Calculated properties

PbMnBr₄ (P2/m, no. 10) was studied in HSE06+D3, where its unit cell volume equals 192.6 Å³, its number of formula units Z equals 1 and its volume per atom equals 32.09 Å³. PbBi₂Te₄ (R3m, no. 160) was studied in rev-vdW-DF2, where its volume of the unit cell (hexagonal axes, Z = 3) equals 732.8 Å³ and its volume per atom equals 34.89 Å³. Within MACE-MPA-0 (machine-learned potential), Gd₂SiWO₈ (I4̄, no. 82) is found to have a unit cell volume of 297.2 Å³, a number of formula units Z of 2 and a volume per atom of 12.38 Å³. Sr₂CuFe₂N₃ (C2/c, no. 15) was studied in DFT-PBE, where its unit cell volume equals 486.4 Å³ and its number of formula units Z equals 4. Within DFT-PBE, KNa₃Au₈ (P3m1, no. 156) is found to have a unit-cell volume (12 atoms) of 259.8 Å³ and a volume per atom of 21.65 Å³. Ga₃AlP₂Sb₂ (R3m, no. 160) was studied in DFT-PBEsol, where its volume of the unit cell (hexagonal axes, 24 atoms) equals 584.2 Å³ and its volume per atom equals 24.34 Å³. Within PET-OMat-S (machine-learned potential), BaSb₂ (P2₁/m, no. 11) is found to have a unit cell volume of 218.2 Å³, a number of formula units Z of 2 and a volume per atom of 36.37 Å³. fluorite-type BaBr2 (Fm-3m) was studied in DFT (r2SCAN), where its volume of the unit cell equals 461.0 Å³, its number of atoms in the cell equals 12 and its volume per atom equals 38.42 Å³. Within DFT-PBEsol, SnSO (P213) is found to have a unit cell volume (12 atoms) of 188.0 Å³. Within DFT (r2SCAN), Cs8KYZr3Sb4As4 (C2) is found to have a unit-cell volume of 1838 Å³, a number of atoms in the cell of 42 and a volume per atom of 43.75 Å³. Within PET-OMat-S (machine-learned potential), ZnSiBi₂ (I4̄2d, no. 122) is found to have a volume of the unit cell (16 atoms) of 512.3 Å³. TiNbRh₆In₄ (I4/mmm, no. 139) was studied in DFT-PBEsol, where its conventional cell volume (Z = 2) equals 384.4 Å³. Within DFT (r2SCAN), Li3InP2 (I-42d) is found to have a conventional cell volume (24 atoms) of 433.0 Å³. rock-salt BaS (Fm3̄m, no. 225) was studied in DFT-PBE, where its unit cell volume (Z = 4) equals 265.4 Å³. Within r2SCAN+U+rVV10, Cs₂WOCl₅ (I4mm, no. 107) is found to have a unit cell volume of 516.6 Å³, a number of atoms in the cell of 18 and a volume per atom of 28.70 Å³. Rb₃Tl₃AgCl₈ (C2/m, no. 12) was studied in r2SCAN+rVV10, where its unit cell volume (30 atoms) equals 1032 Å³. KPbCl3 (Pm-3m) was studied in r2SCAN+rVV10, where its volume of the conventional unit cell (Z = 1) equals 176.6 Å³. CsIBr2 (R-3m) was studied in r2SCAN+rVV10, where its cell volume V (hexagonal axes) equals 460.6 Å³ and its number of atoms in the cell equals 12. AgPdCuSn (I4̄m2, no. 119) was studied in MACE-MPA-0 (machine-learned potential), where its volume of the conventional unit cell (Z = 2) equals 132.8 Å³. La₂AgIn₃ (P3m1, no. 156) was studied in DFT (r2SCAN), where its unit cell volume equals 167.1 Å³ and its number of formula units Z equals 1. Within r2SCAN+rVV10, LiCuAl₂Se₄ (Pc, no. 7) is found to have a unit cell volume of 353.1 Å³ and a number of formula units Z of 2. Co3Ga3Al4 (Im-3m) was studied in DFT-PBE, where its unit cell volume (Z = 4) equals 599.2 Å³ and its volume per atom equals 14.98 Å³. Within DFT (r2SCAN), La2CoCrO6 (Fm-3m) is found to have a conventional cell volume of 448.8 Å³ and a number of formula units Z of 4. Ti₂Si (P4/nmm, no. 129) was studied in PET-OMat-S (machine-learned potential), where its conventional cell volume equals 94.57 Å³ and its number of formula units Z equals 2. CaB₂H₈ (Pmna, no. 53) was studied in DFT (r2SCAN), where its unit cell volume (22 atoms) equals 176.0 Å³ and its volume per atom equals 8.000 Å³. AgZn₃ (Pmmn, no. 59) was studied in DFT (r2SCAN), where its volume of the unit cell equals 118.2 Å³ and its number of atoms in the cell equals 8. Within DFT (r2SCAN), Cd₂Hg₃S₂Te₃ (Cm, no. 8) is found to have a volume of the unit cell of 624.5 Å³ and a number of formula units Z of 2. TiSn3SSe7 (P3m1) was studied in rVV10, where its volume of the unit cell (12 atoms) equals 306.6 Å³. Within vdW-DF-C09, half-Heusler LiZnP is found to have a unit-cell volume (12 atoms) of 186.7 Å³. Within DFT (r2SCAN), Mg₂AgBi (P4/mmm, no. 123) is found to have a cell volume V of 88.28 Å³ and a number of formula units Z of 1. YNi2Zn (Pmma) was studied in DFT (r2SCAN), where its unit cell volume equals 127.2 Å³ and its number of formula units Z equals 2. MoSiC₂ (P3m1, no. 156) was studied in DFT-PBEsol, where its cell volume equals 45.99 Å³ and its number of formula units Z equals 1.